SrBi2O4 [#135] was studied in r2SCAN+rVV10, where its formation energy equals -1.77 eV/atom.
TlCoPaS3 [#63] (at T = 300 K) was studied in r²SCAN, where its cubic forces at classical thermal displacements percent of harmonic equals 22, its four phonon percent of heat carrying phonons scattering equals 21 and its tunnelling percent of conductivity equals 8.
Within r2SCAN with HSE06 band edges, a strontium self-interstitial in brownmillerite Sr2In2O5 (growth conditions most conducive to defect formation) (remark: further charges may be stable) is found to have a formation energy with Fermi level at valence band top (charge +2) of -1.24 eV.
LaGeBO5 [P31] (at 300 K) was studied in r²SCAN, where its median free path (heat carriers) equals 31 nm, its median speed (heat carriers) equals 3.1 km/s and its median lifetime (heat carriers) equals 9.0 ps.
Cs2LiPO4 [#36] was studied in r2SCAN shifted to the HSE06 gap, where its refractive index at long wavelengths equals 1.64, its electronic permittivity equals 2.68, its refractive index at 589 nm equals 1.65, its birefringence at long wavelengths equals 0.007, its birefringence at 589 nm equals 0.007 and its Abbe number equals 64.
Within r2SCAN + SOC, MnAu2Zn8 [#71] is found to have an orbital moments (spins along a, Au) of 0.000 μB and an orbital moments (spins along b, Au) of -0.005 μB.
Within r²SCAN, FrRb2Ag3As2 [#166] is found to have a lowest optical phonon at the zone centre (negative if imaginary) of 42.17 cm⁻¹, a mean electronic relative permittivity of 6.685 and a long-wavelength refractive index (mean over directions) of 2.586.
Within GGA-PBEsol, YNi2P2 [#129] is found to have a density of states within about 0.2 eV of the Fermi level of 0.331 states/eV per atom.
Ta2Pd9Zn [#123] was studied in r²SCAN, where its unscreened plasma energy of free electrons equals 2.23 eV, its least unscreened plasma energy over polarisations equals 1.97 eV, its lowest plasmon equals 21.81 eV, its sunlight absorbed by an opaque piece equals 40 %, its daylight through a 10 nm film equals 10 % and its width of hyperbolic range equals 0.00 eV.
the Al0.375Ga0.625As–Al0.6875Ga0.3125As heterointerface, coherently strained to (110)-oriented GaP0.6875Sb0.3125 was studied in HSE06 + SOC, where its electron barrier from the first layer into the second equals -0.052 eV, its hole barrier from the first layer into the second equals 0.174 eV, its theoretical first layer's gap equals 1.818 eV and its theoretical second layer's gap equals 1.940 eV.
Electron transport in MgSiAsP [#9] was studied in r2SCAN + SOC, where its highest power factor over relaxation time (300 K) equals 5.9 ×10¹⁰ W/(m K² s), its highest power factor over relaxation time (600 K) equals 21 ×10¹⁰ W/(m K² s) and its highest power factor over relaxation time (900 K) equals 41 ×10¹⁰ W/(m K² s).
ScMnCu4Al2 [#123] was studied in r²SCAN, where its colour CIELAB (L*) equals 75, its colour CIELAB (a*) equals 6, its colour CIELAB (b*) equals 9 and its colour CIELAB (C*) equals 11.